Simulation summary

Ca$_{6}$Li$_{2}$O$_{11}$Sc$_{4}$ (R$\bar{3}$m), wavelength: 555, thickness: 200 by PBEsol → minimum principal-axis plasma energy ħω_p,min 0.05 eV, intermediate-to-maximum principal plasma frequency ratio 1, spectral width of the transparent region above the lowest plasmon frequency 0.00 eV, 555 nm reflectivity 7 %, quasi-static Q$_{LSPR}$ (−ε$_{1}$/ε$_{2}$) at 555 nm 0.00, L* value 35
N$_{4}$Nb$_{2}$Ta (P4/mmm) by r2SCAN → minimum principal-axis plasma energy ħω_p,min 7.18 eV, intermediate-to-maximum principal plasma frequency ratio 0.96, total solar absorptance of a smooth, flat surface 36 %, T$_{vis}$ (daylight, 10 nm thick film) 33 %, quasi-static Q$_{LSPR}$ (−ε$_{1}$/ε$_{2}$) at 633 nm 0.00, 633 nm reflectivity 25 %